* tetragonal tungsten bronze Sr3Nb5O15: r²SCAN Sr 4d PDOS at EF (states/eV/Sr atom) 0.009, Nb 4d PDOS at EF (states/eV/Nb atom) 0.46, O 2p PDOS at EF (states/eV/O atom) 0.015
* PbAl2S4 [Cccm]: r²SCAN shifted to the HSE06 gap+SOC n(0) 2.46, high-frequency relative permittivity 6.05, n at 589 nm 2.65, birefringence Δn at long wavelengths 0.115, birefringence at a wavelength of 589 nm 0.180, V-number 9.2
* disodium hydrogen phosphate [P21/c], holes: r²SCAN+SOC (remark: The holes are so heavy that they may hop rather than move in bands, which the calculation assumes) highest power factor normalised by the relaxation time at room temperature 6.1 ×10¹⁰ W/(m K² s), highest power factor normalised by the relaxation time at 600 K 5.1 ×10¹⁰ W/(m K² s), highest power factor normalised by the relaxation time at 900 K 4.5 ×10¹⁰ W/(m K² s)
* Ca3Ir2Ga2 [Pbcm]: r²SCAN atomic volume 22 A^3/atom
* Zr4Ag5 [I4/mmm]: r²SCAN average Bader charge of Zr 0.99 e, average Bader charge of Ag -0.74 e
* Sr3Sn2VO9 [C2/m]: r²SCAN+U electron density-of-states effective mass 6.4 m0, Nc at room temperature 4.1e+20 per cm³, gap to the next-higher conduction band in the same spin channel 0.04 eV, hole effective mass mh* 12 m0, mdh* 8.8 m0, effective density of states for holes at room temperature 6.6e+20 per cm³
* MnNi4Cu [P21/m]: r²SCAN zz component of the Mn electric-field-gradient tensor in its principal axis system 0.74 ×10²¹ V/m², asymmetry parameter of the electric field gradient at Mn 0.70, magnitude of CQ(Mn) 5.90 MHz, highest pure quadrupole resonance frequency of manganese 1.64 MHz, zz component of the Cu electric-field-gradient tensor in its principal axis system 1.12 ×10²¹ V/m², asymmetry parameter of the electric field gradient at Cu 0.98
* MgScNO [Pmma]: PBEsol frequency of the lowest Γ-point optical mode (negative values denote imaginary frequencies) 125.4 cm⁻¹, average high-frequency dielectric constant 5.038, directionally averaged long-wavelength refractive index 2.244
* NaAg2GaF8 [C2/m]: HSE06 largest sphere-integrated Ag moment magnitude 0.61 μB, largest sphere-integrated F moment magnitude 0.14 μB
* MoPd4 [I4/m], under biaxial strain of +2% in the (001) plane: PBEsol frequency of the lowest Γ-point optical mode (negative values denote imaginary frequencies) 143.0 cm⁻¹
* EuAmZrTiO6 [F-43m]: r²SCAN+U Im ε_inter at ħω = 3 eV 2.6, Im ε_inter at ħω = 5 eV 4.4
* Ag2Zn2Al3 [C2/m]: r²SCAN Im ε_inter at ħω = 3 eV 13, Im ε_inter at ħω = 5 eV 2.7
* MgTiRu2 [P4/mmm]: HSE06 calculated Eg 0.0 eV
* Sr2BiAlS5 [Cmc21]: r²SCAN electron mass parallel to the a-axis 0.26 m0, electron effective mass me* along the b direction 2.7 m0, effective mass of electrons along the crystallographic c axis 5.8 m0
* Sr4As2O [I4/mmm]: HSE06+SOC undoped Seebeck coefficient at 900 K -503 μV/K
* YAsO3 [R3m]: r²SCAN rms atomic displacement of yttrium per Cartesian direction at 298 K 0.091 Å, rms atomic displacement of arsenic per Cartesian direction at 298 K 0.106 Å, rms atomic displacement of oxygen per Cartesian direction at 298 K 0.119 Å
* NiRh2Pt6 [C2/m]: r²SCAN total magnetic moment per atom 0.0 μB/atom
* Mn2NiAl3 [P4/mmm]: r²SCAN volume scaling exponent of the magnetic moment 1.46, bulk modulus 102 GPa
* amorphous In19Sb19Ge13Se49: r²SCAN with HSE06's shift (remark: a learned potential made the glass) refractive index n at λ = 1550 nm 3.921
* HfTiNi2Cu2In2 [P-4m2], ordering with P-4m2 symmetry, 33% of pairs unlike: MACE-MPA-0 (machine-learned potential) atomic volume 16 A^3/atom
* ZrPdAgAl [F-43m]: r²SCAN Pd–Al nearest-neighbor distance 2.82 Å, Zr–Ag nearest-neighbor distance 2.82 Å, Zr–Pd nearest-neighbor distance 2.82 Å
* Y2Rh3Au [R-3m]: r²SCAN average interband ε₂ between 800 and 2500 nm 47
* Cs2CaCdF6 [Fm-3m]: r²SCAN total magnetic moment per atom 0.0 μB/atom
* GeSi2 [P21/m]: LC-ωPBE calculated largest eigenvalue gap in the neighborhood of the Fermi level 5.400 eV, calculated gap between the highest occupied and lowest unoccupied levels 5.400 eV
* FeS6F2 [P-1], AFM, alternating (100) planes: r²SCAN+rVV10 total magnetic moment per atom 0.0 μB/atom
* Mg5CdO6 [P-3m1]: rSCAN calculated Eg 3.1 eV
* lanthanum hexaboride [Pm-3m]: r²SCAN+rVV10 energy required to separate the solid into free neutral atoms 6.64 eV atom⁻¹; vs experiment: cohesive energy 6.249 eV per atom (atomisation enthalpy at 298 K, laser-induced fluorescence)
* Ag2Zn2TeO6 [C2/m], at 4 GPa: r²SCAN frequency of the lowest Γ-point optical mode (negative values denote imaginary frequencies) 40.93 cm⁻¹
* HfMnAuRh [F-43m], using the HfMnIrRh cell parameters: r²SCAN bulk modulus K 220 GPa
* Cs2Rb2TeSe [P4mm]: r²SCAN+rVV10 shifted to the HSE06 gap RI at 589 nm (polarization ⊥ c) 1.99, index of refraction for c-polarized light (589 nm) 2.00
* MgAuIn [F-43m]: SOGGA frequency of the lowest Γ-point optical mode (negative values denote imaginary frequencies) 131.0 cm⁻¹
* Cu6Zn3As4S12 [R3]: r²SCAN average Bader charge of Cu 0.55 e, average Bader charge of Zn 0.95 e, average Bader charge of As 0.76 e, average Bader charge of S -0.76 e